First-principles data

formula  space group  theory  result
Li5Sc6Cu6BeGa4Al  P1  r2SCAN  cell volume V 344.8 Å³; number of formula units Z 1
RbCu3O2  P-3m1  HSE06  cell volume V 127.1 Å³; number of formula units Z 1; volume per atom 21.19 Å³
CoMoGe2  P2_1  PET-OMAD-S (machine-learned potential)  cell volume V 110.0 Å³; number of atoms in the cell 8; volume per atom 13.75 Å³
CoBr2  P-3m1  rev-vdW-DF2  cell volume V 71.13 Å³; number of formula units Z 1